Calculated properties

Sr5SnSe6 in C2/m by r2SCAN+rVV10 → K0 48 GPa
non-crystalline B25Mn75 by r2SCAN (remark: a learned potential made the glass) → density ρ 6.17 g/cm³
Cs2LiInAs2 in Ibam by r2SCAN+rVV10 → arsenic 4s band centre (filled states only, valence band top at zero) -9.66 eV, As 4p orbital occupancy per atom 4.3, arsenic 4p band centre (filled states only, valence band top at zero) -1.45 eV
VMoRhIr in Pmmm by r2SCAN → Mo NQCC (absolute value) 0.646 MHz, EFG tensor eigenvalue Vzz for Rh 3.44 ×10²¹ V/m², quadrupole asymmetry parameter for rhodium 0.17
amorphous Al0.5Si0.5N1.17 on a GaN substrate by dielectric-dependent PBE0 (remark: a learned potential made the glass) → theoretical Eg (insulator) 4.26 eV
Pd6Zn5As in Immm by r2SCAN → ⟨ε2^inter⟩ (800–2500 nm) 52
SrCaGa2Sn2 in P63/mmc by r2SCAN → Ga–Sn nearest-neighbor distance 2.73 Å, Sr–Ga nearest-neighbor distance 3.16 Å, Ca–Sn nearest-neighbor distance 3.29 Å
Mg2SnGe2O8 in C2/m by AK13 → harmonic mean of the directional hole effective masses 3.647 m0